DFT results

[r²SCAN] ordered Mg0.5Zn1.5Ag (space group Fmmm): electrons per atom (filled shells, Ag 4d) = 9.9, band centre from the Fermi level (filled shells, Ag 4d) = -5.48 eV, electrons per atom (filled shells, Zn 3d) = 10, band centre from the Fermi level (filled shells, Zn 3d) = -8.03 eV
[r²SCAN] Lu5Zr2TiN8 (space group C2/m): bulk modulus = 217 GPa
[r²SCAN with HSE06 band edges] baddeleyite (ZrO2), V(Zr) defect, growth conditions giving the lowest defect formation energy: formation energy with Fermi level at valence band top (charge +3) = 4.06 eV, formation energy with Fermi level at valence band top (charge +1) = 5.24 eV, formation energy with Fermi level at valence band top (charge 0) = 6.17 eV, formation energy with Fermi level at valence band top (charge -1) = 8.03 eV, formation energy with Fermi level at valence band top (charge -4) = 13.70 eV
[PET-OMAD-S (machine-learned potential)] TiSiC2 (space group Pmn2_1): lowest optical phonon at the zone centre (negative if imaginary) = 169.5 cm⁻¹
[r²SCAN+rVV10] AgAl7 (space group Cmmm) (remark: doubtful): density of states within about 0.2 eV of the Fermi level = 0.306 states/eV per atom
[r²SCAN+rVV10] HfTe2/1L PdS2 contact: unrelaxed work of separation = 0.260 J/m², spacing = 3.29 Å, work function of the contact = 4.86 eV, change of vacuum level on adding the sheet = 0.0132 eV
[r²SCAN+rVV10] glassy HfO2-SrO-Al2O3 (31.5 mol% SrO and 8.7 mol% Al2O3, balance HfO2) (remark: a learned potential made the glass): density = 7.038 g/cm³, Young's modulus = 108.370 GPa, mean coordination of the cations = 6.048, mean bond length = 2.226 Å, formation energy = -3.560 eV/atom
[r²SCAN] TiTaW (space group P3m1): calculated band gap with spin-orbit coupling = 0.00 eV
[DFT-LDA] HfSi2GeO8 (space group Cmm2): electron effective mass = 0.47 electron masses
[r²SCAN] Y2Rh3AuGe4 (space group P-4m2): formation energy = -0.78 eV per atom
[r²SCAN+U] Rb2ZnNp3O12 (space group C2/m): field gradient Vzz (Rb) = 0.55 ×10²¹ V/m², field gradient's asymmetry (Rb) = 0.21, quadrupole coupling size (Rb) = 1.78 MHz, highest NQR line (Rb) = 0.897 MHz, field gradient Vzz (Zn) = -1.87 ×10²¹ V/m², field gradient's asymmetry (Zn) = 0.50
[r²SCAN+U shifted to the HSE06 gap] FeMoO4Cl (space group P4/nmm): refractive index at 589 nm (across c) = 2.11, refractive index at 589 nm (along c) = 2.17
[r²SCAN + spin-orbit coupling] Rb2SiBr6 (space group Fm-3m): valence split off energy = 0.31 eV, valence spin splitting = 0.00 meV, valence spin splitting coefficient α = 0.00 eV Å, conduction spin splitting = 0.00 meV, conduction spin splitting coefficient α = 0.00 eV Å
[r²SCAN with HSE06's shift] glassy Ga21Ge34Se45 (remark: a learned potential made the glass; this method failed a lab check: Tauc gap, between like materials): calculated Tauc gap = 0.909 eV
[r²SCAN+U] LiTl3Mn2Cl9 (space group P-3m1): states at the Fermi level per eV per atom of its element (Tl 6s) = 0.00, states at the Fermi level per eV per atom of its element (Tl 6p) = 0.00, states at the Fermi level per eV per atom of its element (Mn 3d) = 0.35, states at the Fermi level per eV per atom of its element (Cl 3p) = 0.15
[r²SCAN+U+rVV10] TlCaCo2Br8 (space group P-1): distance to the next valence band of its spin = 0.01 eV